DFT results

LaBiO3 (R-3), carriers: electrons by PBEsol, with HSE06's band energies -> best-axis electron mobility from a full-matrix-element calculation 24 cm2/V·s, ab-plane electron mobility μe for tetragonal, trigonal or hexagonal symmetry 24 cm2/V·s, electron mobility along the c axis 22 cm2/V·s, μ(m*_DOS/m0)^(3/2) for electrons 70 cm2/V·s, electron transport lifetime τtr 11 fs, absolute value of the Seebeck coefficient S at n = 10¹⁸ cm⁻³ (n-type, same model) 540 μV K⁻¹